We ran r²SCAN on the BaNi2Ge(001) surface (space group Pmmn) (Ba termination above Ni2Ge) and found that its outward relaxation of surface Ba atoms relative to the slab center is -0.13 angstrom.

We ran r²SCAN on YPt4Au8 (space group I4/mmm) and found that its electronic density of states at the Fermi level N(EF) is 0.37 per eV per atom.